First-principles data

r2SCAN+rVV10 with HSE06 band edges run on MgGa₂SnAs₄ (I-42m), Al at the Sn position, in the growth that favours it most finished: charge-state +1 formation energy (EF at the VB maximum) = 1.36 eV, charge-state 0 formation energy (EF at the VB maximum) = 0.96 eV, charge-state -1 formation energy (EF at the VB maximum) = 0.99 eV
r2SCAN+rVV10 with HSE06 band edges run on PtN₂S₂ (C2/m), P at the N position, in equilibrium with the phases into which the crystal would decompose finished: charge-state 0 formation energy (EF at the VB maximum) = 3.15 eV
r2SCAN+rVV10 with HSE06 band edges run on hafnium disulphide (HfS₂) (R-3m), missing S atom, in the growth that favours it most (remark: further charges may be stable) finished: charge-state +2 formation energy (EF at the VB maximum) = -0.95 eV, charge-state +1 formation energy (EF at the VB maximum) = 0.76 eV, charge-state 0 formation energy (EF at the VB maximum) = 2.52 eV
r2SCAN with HSE06 band edges run on Ca₁₁Al₁₄O₃₂ (C2), missing O atom, site 4c at 0.22 0.3 0.63, in the growth that favours it most (remark: further charges may be stable) finished: charge-state +2 formation energy (EF at the VB maximum) = -5.31 eV, charge-state +1 formation energy (EF at the VB maximum) = -2.85 eV, charge-state 0 formation energy (EF at the VB maximum) = 0.40 eV
r2SCAN+rVV10 with HSE06 band edges run on Tl3SbS3 (R3m), As on S's site, in the growth that favours it most (remark: further charges may be stable) finished: charge-state +3 formation energy (EF at the VB maximum) = 0.55 eV, charge-state +2 formation energy (EF at the VB maximum) = 0.05 eV, charge-state +1 formation energy (EF at the VB maximum) = 0.35 eV, charge-state 0 formation energy (EF at the VB maximum) = 1.17 eV, charge-state -1 formation energy (EF at the VB maximum) = 1.90 eV
r2SCAN with HSE06 band edges run on NASICON-type RbSn₂(PO₄)₃, Al at the Sn position, site 6c at 0 0 0.15, in the growth that favours it most (remark: further charges may be stable) finished: charge-state -1 formation energy (EF at the VB maximum) = 3.44 eV
r2SCAN+rVV10 with HSE06 band edges run on KCuS (Pnma), N at the S position, in the growth that favours it most finished: charge-state +1 formation energy (EF at the VB maximum) = 2.89 eV, charge-state 0 formation energy (EF at the VB maximum) = 3.03 eV, charge-state -1 formation energy (EF at the VB maximum) = 4.92 eV
r2SCAN with HSE06 band edges run on Hf₂(CN₂)N₂ (P-3m1), Tm at the Hf position, in equilibrium with the phases into which the crystal would decompose finished: charge-state -1 formation energy (EF at the VB maximum) = 2.60 eV
r2SCAN with HSE06 band edges run on AgInW2O8 (P2/c), O vacancy, site 4g at 0.15 0.13 0.62, in the growth that favours it most finished: charge-state +2 formation energy (EF at the VB maximum) = -0.64 eV, charge-state +1 formation energy (EF at the VB maximum) = 1.28 eV, charge-state 0 formation energy (EF at the VB maximum) = 3.81 eV, charge-state -1 formation energy (EF at the VB maximum) = 6.57 eV
r2SCAN with HSE06 band edges run on Sr₂Sb₂O₂Se₃ (C2/m), F at the O position, in the growth that favours it most (remark: By its imaginary polar vibration the perfect crystal would distort at 0 K, and these numbers are for the undistorted form) finished: charge-state 0 formation energy (EF at the VB maximum) = 1.28 eV, charge-state -1 formation energy (EF at the VB maximum) = 2.05 eV
r2SCAN with HSE06 band edges run on Cu₆SnWSe₈ (F-43m), H in an interstitial position, in the growth that favours it most finished: charge-state +1 formation energy (EF at the VB maximum) = 0.86 eV, charge-state -1 formation energy (EF at the VB maximum) = 2.69 eV
r2SCAN with HSE06 band edges run on Ba₂PtZrO₆ (Fm-3m), O self-interstitial, in the growth that favours it most (remark: further charges may be stable) finished: charge-state 0 formation energy (EF at the VB maximum) = 3.03 eV, charge-state -1 formation energy (EF at the VB maximum) = 5.50 eV, charge-state -2 formation energy (EF at the VB maximum) = 8.15 eV
r2SCAN with HSE06 band edges run on Bi₂TeO₆ (P2₁/c), Te self-interstitial, in equilibrium with the phases into which the crystal would decompose (remark: further charges may be stable) finished: charge-state +4 formation energy (EF at the VB maximum) = -4.29 eV, charge-state +3 formation energy (EF at the VB maximum) = -1.71 eV, charge-state +2 formation energy (EF at the VB maximum) = -0.01 eV, charge-state +1 formation energy (EF at the VB maximum) = 2.65 eV, charge-state 0 formation energy (EF at the VB maximum) = 5.54 eV, charge-state -1 formation energy (EF at the VB maximum) = 9.55 eV
r2SCAN with HSE06 band edges run on AgAlP2S6 (Fdd2), Al vacancy, in the growth that favours it most (remark: further charges may be stable) finished: charge-state +2 formation energy (EF at the VB maximum) = 2.81 eV, charge-state +1 formation energy (EF at the VB maximum) = 3.15 eV, charge-state 0 formation energy (EF at the VB maximum) = 2.67 eV, charge-state -1 formation energy (EF at the VB maximum) = 3.76 eV, charge-state -3 formation energy (EF at the VB maximum) = 5.95 eV
r2SCAN with HSE06 band edges run on SbO2F (Cc), S on F's site, in equilibrium with the phases into which the crystal would decompose (remark: further charges may be stable) finished: charge-state +2 formation energy (EF at the VB maximum) = 2.69 eV, charge-state +1 formation energy (EF at the VB maximum) = 3.99 eV, charge-state 0 formation energy (EF at the VB maximum) = 6.65 eV, charge-state -1 formation energy (EF at the VB maximum) = 9.59 eV
r2SCAN with HSE06 band edges run on LaSi₂P₆ (Cmc2₁), Ge at the P position, site 4a at 0 0.08 0.72, in the growth that favours it most finished: charge-state 0 formation energy (EF at the VB maximum) = 0.81 eV, charge-state -1 formation energy (EF at the VB maximum) = 0.94 eV
r2SCAN+rVV10 with HSE06 band edges run on In₃AlAs₄ (P-43m), Al on the In site, in the growth that favours it most finished: charge-state 0 formation energy (EF at the VB maximum) = 0.06 eV
r2SCAN with HSE06 band edges run on B-Ta2O5 (C2/c), In on Ta's site, in the growth that favours it most (remark: further charges may be stable) finished: charge-state 0 formation energy (EF at the VB maximum) = 4.43 eV, charge-state -1 formation energy (EF at the VB maximum) = 5.02 eV, charge-state -2 formation energy (EF at the VB maximum) = 6.28 eV
r2SCAN with HSE06 band edges run on high-pressure clinoenstatite (magnesium metasilicate) (C2/c), Si on the Mg site, site 4e at 0 0.1 0.25, in the growth that favours it most (remark: further charges may be stable) finished: charge-state +2 formation energy (EF at the VB maximum) = -5.13 eV, charge-state 0 formation energy (EF at the VB maximum) = 4.47 eV
r2SCAN+rVV10 with HSE06 band edges run on Bi₃GaS₆ (Cmc2₁), Bi on the Ga site, in the growth that favours it most (remark: further charges may be stable) finished: charge-state +2 formation energy (EF at the VB maximum) = -0.05 eV, charge-state +1 formation energy (EF at the VB maximum) = 0.54 eV, charge-state 0 formation energy (EF at the VB maximum) = 1.19 eV
r2SCAN with HSE06 band edges run on CaAl2O(BO3)2 (R-3c), O vacancy, site 6a at 0 0 0.25, in the growth that favours it most (remark: further charges may be stable) finished: charge-state +1 formation energy (EF at the VB maximum) = -0.98 eV, charge-state 0 formation energy (EF at the VB maximum) = 1.51 eV
r2SCAN+rVV10 with HSE06 band edges run on Ag₂CdSiTe₄ (I-42m), Sm at the Cd position, in the growth that favours it most finished: charge-state +1 formation energy (EF at the VB maximum) = 1.05 eV, charge-state 0 formation energy (EF at the VB maximum) = 2.15 eV
r2SCAN with HSE06 band edges run on orthorhombic Ag2SO4 (Fddd), Ag vacancy, in the growth that favours it most (remark: further charges may be stable) finished: charge-state 0 formation energy (EF at the VB maximum) = 0.26 eV, charge-state -1 formation energy (EF at the VB maximum) = 1.38 eV
r2SCAN+rVV10 with HSE06 band edges run on Rb₂AgNbS₄ (Fddd), Ba at the Rb position, in the growth that favours it most (remark: further charges may be stable) finished: charge-state +1 formation energy (EF at the VB maximum) = -0.70 eV, charge-state 0 formation energy (EF at the VB maximum) = 1.59 eV